Simulation summary

Calculations on TiSiO4 in P63mc with MACE-MPA-0 (machine-learned potential) (remark: doubtful: the cell's symmetry or starting geometry may have kept it from a lower structure) yield a cell volume V of 250.1 Å³ and a number of atoms in the cell of 12.
With r²SCAN+rVV10, we obtain for CsRbSc$_{2}$O$_{4}$ in Pmma a unit cell volume of 243.4 Å³ and a number of formula units Z of 2.
Calculations on LaPdSi3 in I4mm with r²SCAN+rVV10 yield a volume of the unit cell (10 atoms) of 182.4 Å³ and a volume per atom of 18.24 Å³.
With PET-OMat-S (machine-learned potential), we obtain for Zr$_{3}$Si$_{3}$N$_{8}$ in R3 a unit cell volume (hexagonal axes) of 505.5 Å³, a number of formula units Z of 3 and a volume per atom of 12.04 Å³.
With MS2, we obtain for cubic vacancy-ordered double perovskite Rb$_{2}$TeI$_{6}$ a unit cell volume (36 atoms) of 1610 Å³.
With r²SCAN, we obtain for Na$_{2}$CePmS$_{4}$ in P2/m a unit-cell volume (8 atoms) of 195.8 Å³ and a volume per atom of 24.48 Å³.
Calculations on HfTiO4 in P-4m2 with PBEsol yield a volume of the unit cell (6 atoms) of 61.87 Å³.
With r²SCAN+rVV10, we obtain for HfTi$_{2}$N$_{3}$Cl$_{3}$ in P2/c a unit cell volume (Z = 2) of 315.0 Å³.
Calculations on Pt in Fm$\bar{3}$m with LAK yield a unit-cell volume (4 atoms) of 64.28 Å³ and a volume per atom of 16.07 Å³.
With GFN1-xTB (tight binding), we obtain for Pb5STe4 in I4/mmm a volume of the unit cell of 574.0 Å³, a number of atoms in the cell of 20 and a volume per atom of 28.70 Å³.
Calculations on PbCdTe$_{2}$ in R3m with r²SCAN+D3(BJ) yield a unit cell volume (hexagonal axes, Z = 3) of 459.1 Å³.
Calculations on IrRh in R$\bar{3}$m with LDA yield a cell volume V (hexagonal axes) of 81.62 Å³ and a number of atoms in the cell of 6.
With MACE-MPA-0+D3(BJ) (machine-learned potential), we obtain for delafossite CuRhO2 in R-3m a volume of the conventional unit cell (hexagonal axes, Z = 3) of 142.7 Å³.
Calculations on RhMnNi$_{2}$Se$_{8}$ in C2/m with rVV10 (remark: not the ground state) yield a unit cell volume (24 atoms) of 478.8 Å³.
Calculations on NH$_{4}$Fe(HCO$_{2}$)Cl$_{2}$ in C2/c with r²SCAN+U+rVV10 yield a unit cell volume (Z = 4) of 568.3 Å³.
Calculations on SrCaCl$_{4}$ in Cmmm with r²SCAN+SOC yield a volume of the conventional unit cell (12 atoms) of 371.9 Å³.
With rev-vdW-DF2, we obtain for InTaS$_{2}$ in P6$_{3}$/mmc a unit cell volume of 161.1 Å³ and a number of formula units Z of 2.
Calculations on La2WO6 in P212121 with r²SCAN yield a cell volume V of 535.3 Å³ and a number of formula units Z of 4.
With PBEsol, we obtain for LuScSi in I4/mmm a volume of the conventional unit cell of 252.5 Å³, a number of formula units Z of 4 and a volume per atom of 21.05 Å³.
With PET-OMat-S+D3(BJ) (machine-learned potential), we obtain for TeAsCl in C2/m a unit cell volume of 316.1 Å³ and a number of atoms in the cell of 12.
Calculations on CuPt-ordered Ga2PAs in R3m with revPBE yield a unit cell volume (hexagonal axes, 12 atoms) of 276.3 Å³.
Calculations on BaBi4GeI4 in P2/m with r²SCAN+rVV10 yield a cell volume V of 410.4 Å³ and a number of formula units Z of 1.
Calculations on AuAgPd2In2 in P-6m2 with PBE yield a cell volume V of 109.5 Å³ and a number of formula units Z of 1.
Calculations on La$_{2}$AlSi$_{2}$ in Immm with vdW-DF-cx yield a volume of the conventional unit cell of 229.4 Å³, a number of formula units Z of 2 and a volume per atom of 22.94 Å³.
With r²SCAN, we obtain for Pb$_{2}$SnS$_{2}$Se in P$\bar{3}$m1 a unit cell volume (Z = 1) of 161.1 Å³.
With r²SCAN, we obtain for BaCuInS$_{3}$ in Cmcm a cell volume V (Z = 4) of 533.3 Å³.
Calculations on PaPt$_{3}$ in P6$_{3}$/mmc with r²SCAN yield a cell volume V of 143.9 Å³ and a number of formula units Z of 2.
Calculations on ScInN$_{2}$ in P2/m with PBEsol yield a unit cell volume (12 atoms) of 142.6 Å³.
With LDA, we obtain for fluorite CaF$_{2}$ a unit-cell volume of 154.6 Å³ and a number of formula units Z of 4.
Calculations on Sn7O8 in F-43m with r²SCAN yield a unit-cell volume of 1283 Å³ and a number of atoms in the cell of 60.
With SevenNet-l3i5 (machine-learned potential), we obtain for FeAsTe in P2$_{1}$/c a cell volume V of 220.3 Å³ and a number of formula units Z of 4.
With r²SCAN, we obtain for CuSi$_{2}$N$_{3}$ in Cmc2$_{1}$ a volume of the unit cell (24 atoms) of 237.6 Å³.